| Compound | Space group | Functional | Result |
|---|---|---|---|
| TaAl3 | I4/mmm | r²SCAN | mean Bader basin volume (Ta) 23.9 Å³; mean Bader basin volume (Al) 12.9 Å³ |
| Sc5CCl8 | C2/m | r²SCAN | mean Bader basin volume (Sc) 10.6 Å³; mean Bader basin volume (C) 18.8 Å³; mean Bader basin volume (Cl) 27.8 Å³ |
| Sc3Ni4As4 | No. 71 | r²SCAN | mean Bader basin volume (Sc) 10.7 Å³; mean Bader basin volume (Ni) 12.6 Å³; mean Bader basin volume (As) 20.2 Å³ |
| CaCuIn3 | No. 62 | r²SCAN | mean Bader basin volume (Ca) 15.6 Å³; mean Bader basin volume (Cu) 17.6 Å³; mean Bader basin volume (In) 27.2 Å³ |
| Cs2KTlSb2 | No. 72 | r2SCAN+rVV10 | mean Bader basin volume (Cs) 44.5 Å³; mean Bader basin volume (K) 22.8 Å³; mean Bader basin volume (Tl) 29.8 Å³; mean Bader basin volume (Sb) 55.8 Å³ |
| CsBeI3 | C2/m | r2SCAN+rVV10 | mean Bader basin volume (Cs) 40.2 Å³; mean Bader basin volume (Be) 2.7 Å³; mean Bader basin volume (I) 51.6 Å³ |
| SrYGa | No. 63 | r²SCAN | mean Bader basin volume (Sr) 36.6 Å³; mean Bader basin volume (Y) 33.2 Å³; mean Bader basin volume (Ga) 32.9 Å³ |
| KSnAs | No. 186 | r2SCAN+rVV10 | mean Bader basin volume (K) 22.9 Å³; mean Bader basin volume (Sn) 35.5 Å³; mean Bader basin volume (As) 34.6 Å³ |
| Hf3FeAl12 | No. 123 | r²SCAN | mean Bader basin volume (Hf) 17.1 Å³; mean Bader basin volume (Fe) 17.6 Å³; mean Bader basin volume (Al) 15.7 Å³ |
| SbP3O9 | No. 9 | r²SCAN | mean Bader basin volume (Sb) 18.1 Å³; mean Bader basin volume (P) 2.9 Å³; mean Bader basin volume (O) 16.7 Å³ |
| Sr2Mg3Ga2 | No. 12 | r²SCAN | mean Bader basin volume (Sr) 22.7 Å³; mean Bader basin volume (Mg) 15.8 Å³; mean Bader basin volume (Ga) 48.6 Å³ |
| La4Zn3Al | No. 166 | r²SCAN | mean Bader basin volume (La) 25.8 Å³; mean Bader basin volume (Zn) 26.8 Å³; mean Bader basin volume (Al) 30.8 Å³ |
| LaPd2Au2Zn | No. 65 | r²SCAN | mean Bader basin volume (La) 21.6 Å³; mean Bader basin volume (Pd) 19.7 Å³; mean Bader basin volume (Au) 20.4 Å³; mean Bader basin volume (Zn) 13.2 Å³ |
| CeCoGa5 | No. 123 | r²SCAN | mean Bader basin volume (Ce) 19.4 Å³; mean Bader basin volume (Co) 14.3 Å³; mean Bader basin volume (Ga) 18.0 Å³ |
| Ba2LaVO6 | No. 225 | r²SCAN | mean Bader basin volume (Ba) 23.4 Å³; mean Bader basin volume (La) 17.1 Å³; mean Bader basin volume (V) 6.1 Å³; mean Bader basin volume (O) 13.7 Å³ |
| TiRhP | No. 62 | r²SCAN | mean Bader basin volume (Ti) 9.7 Å³; mean Bader basin volume (Rh) 15.8 Å³; mean Bader basin volume (P) 15.5 Å³ |